| Compound | Method | Result |
|---|---|---|
| P6/mmm LaCu2(0001) on Pm-3m ScPt3(111) | r2SCAN+rVV10 | work of separation 3.22 J/m²; shortest distance across 2.44 Å; contact potential -0.605 eV |
| film of AlP(100) on Na$_2$S$_5$(011) | r2SCAN+rVV10 | work of separation 1.11 J/m²; shortest distance across 2.11 Å; interface dipole 0.219 eV |